Fe2AlGe (space group P4/mmm)
functional: DFT-r2SCAN
per-atom electron population of the occupied Ge(4p) states: 2.9
germanium 4p band centre (filled states only, Fermi level at zero): -4.87 eV

Sc-Mn-Ga compound ScMnGa2 (space group Cmcm, #63)
functional: DFT-r2SCAN
per-atom electron population of the occupied Ga(4p) states: 2.6
gallium 4p band centre (filled states only, Fermi level at zero): -2.97 eV

TlSeS (space group C2, #5)
functional: r²SCAN+rVV10
per-atom electron population of the occupied Tl(6s) states: 1.8
DOS-weighted average of E − E_VBM over occupied Tl 6s states: -4.87 eV
per-atom electron population of the occupied Tl(6p) states: 1.0
per-atom electron population of the occupied Se(4p) states: 4.2
DOS-weighted average of E − E_VBM over occupied Se 4p states: -2.44 eV
per-atom electron population of the occupied S(3p) states: 4.2

RbYHgCl6 (space group P-31c)
functional: r²SCAN+rVV10
per-atom electron population of the occupied Rb(4p) states: 6.0
DOS-weighted average of E − E_VBM over occupied Rb 4p states: -8.42 eV
per-atom electron population of the occupied Y(4d) states: 1.6
per-atom electron population of the occupied Hg(5d) states: 10
DOS-weighted average of E − E_VBM over occupied Hg 5d states: -4.87 eV
per-atom electron population of the occupied Cl(3p) states: 5.6

potassium silver fluoride KAgF3 (space group Pnma, #62)
functional: DFT-r2SCAN
per-atom electron population of the occupied K(3p) states: 6.0
DOS-weighted average of E − E_VBM over occupied K 3p states: -11.77 eV
per-atom electron population of the occupied Ag(4d) states: 9.3
DOS-weighted average of E − E_VBM over occupied Ag 4d states: -2.97 eV
per-atom electron population of the occupied F(2p) states: 5.7
DOS-weighted average of E − E_VBM over occupied F 2p states: -3.61 eV

Co-Ir-Ga compound CoIr4Ga3 (space group I4/mmm, #139)
functional: DFT-r2SCAN
per-atom electron population of the occupied Ga(4p) states: 2.2
gallium 4p band centre (filled states only, Fermi level at zero): -5.12 eV

yttrium scandium gold silicide YScAu2Si2 (space group P3m1, #156)
functional: DFT-r2SCAN
per-atom electron population of the occupied Si(3p) states: 3.3
silicon 3p band centre (filled states only, Fermi level at zero): -3.80 eV

BaPd2Ga5 (space group Immm)
functional: DFT-r2SCAN
per-atom electron population of the occupied Ga(4p) states: 2.1
gallium 4p band centre (filled states only, Fermi level at zero): -3.28 eV

rhodium selenide Rh2Se3 (space group P-31c, #163)
functional: DFT-r2SCAN
per-atom electron population of the occupied Rh(4d) states: 8.0
rhodium 4d band centre (filled states only, Fermi level at zero): -2.66 eV
per-atom electron population of the occupied Se(4p) states: 4.3
selenium 4p band centre (filled states only, Fermi level at zero): -3.75 eV

RbNiRhCl6 (space group P312)
functional: r²SCAN+U+rVV10
per-atom electron population of the occupied Cl(3p) states: 5.5
DOS-weighted average of E − E_VBM over occupied Cl 3p states: -2.63 eV

Ac5Mo2O12 (space group C2/m)
functional: r²SCAN+U
per-atom electron population of the occupied Ac(6d) states: 1.0
actinium 6d band centre (filled states only, Fermi level at zero): -3.84 eV
per-atom electron population of the occupied Ac(5f) states: 0.4
actinium 5f band centre (filled states only, Fermi level at zero): -3.24 eV
per-atom electron population of the occupied Mo(4d) states: 3.6
molybdenum 4d band centre (filled states only, Fermi level at zero): -4.74 eV

MgZr2 (space group I4/mmm)
functional: DFT-r2SCAN
per-atom electron population of the occupied Zr(4d) states: 3.2
zirconium 4d band centre (filled states only, Fermi level at zero): -1.38 eV

Rb5SbS4Br2 (space group Amm2)
functional: r²SCAN+rVV10
per-atom electron population of the occupied Rb(4p) states: 6.0
DOS-weighted average of E − E_VBM over occupied Rb 4p states: -9.95 eV
per-atom electron population of the occupied Sb(5s) states: 1.3
DOS-weighted average of E − E_VBM over occupied Sb 5s states: -10.09 eV
per-atom electron population of the occupied Sb(5p) states: 2.5
per-atom electron population of the occupied S(3p) states: 4.9

C18H13Br (space group P-1, #2)
functional: r²SCAN+rVV10
per-atom electron population of the occupied C(2p) states: 3.1
per-atom electron population of the occupied H(1s) states: 0.7
DOS-weighted average of E − E_VBM over occupied H 1s states: -5.69 eV
per-atom electron population of the occupied Br(4p) states: 5.1
DOS-weighted average of E − E_VBM over occupied Br 4p states: -2.42 eV

C15H13ClN2O3 (space group P-1, #2)
functional: r²SCAN+rVV10
per-atom electron population of the occupied N(2p) states: 3.5
DOS-weighted average of E − E_VBM over occupied N 2p states: -5.23 eV
per-atom electron population of the occupied Cl(3p) states: 5.7
DOS-weighted average of E − E_VBM over occupied Cl 3p states: -0.58 eV

Sr-Pt-Al-Sn compound Sr2Pt4Al3Sn (space group P-4m2, #115)
functional: DFT-r2SCAN
per-atom electron population of the occupied Sn(5p) states: 2.9
tin 5p band centre (filled states only, Fermi level at zero): -3.47 eV